## Cd₃SiO₅ in P4/nmm
r2SCAN meta-GGA results
remark: no self-trapped carrier was found
E_ST (electron): 0.00 eV

## Ca₃TeO₆ in R-3
r2SCAN meta-GGA results
E_ST (electron): 0.72 eV
self-trapped electron level depth: 2.21 eV
self-trapping energy E_ST of an electron polaron on a metal or metalloid atom: 0.72 eV

## VO₅As in P4₂/mbc
r2SCAN+rVV10 results
E_ST (electron): 0.66 eV
self-trapped electron level depth: 1.44 eV
self-trapping energy E_ST of an electron polaron on a metal or metalloid atom: 0.66 eV